compound & symmetry & method & remark & result \\
\hline
Mo$_{2}$P$_{3}$ (molybdenum phosphide) & No. 12 & PET-OMat-S (machine-learned potential) & - & cell volume V 314.2 Å³; number of atoms in the cell 20; volume per atom 15.71 Å³ \\
GeGaSbSe & No. 156 & optB86b-vdW & doubtful: it relaxed to a cell whose proportions differ from the given one's by over 8% & conventional cell volume 109.2 Å³; number of formula units Z 1 \\